First-principles data

Crystal, Space group, Case, Theory, "Speed of sound (shear waves, polycrystal) [km s⁻¹]", ΘD (elastic) [K]
InBN2, P-4m2, -0.5% biaxial strain parallel to (001), PBEsol, 4.212, 652.8
ZrSc3N4, Pm-3m, -, PBE, 5.743, 833.3
intermetallic Ag3Pt, Pm-3m, -, PET-OMAD-S (machine-learned potential), 1.793, 238.3
ordered Mg0.5Zn0.5Te, P-4m2, -, PET-OMAD-S (machine-learned potential), 1.851, 197.6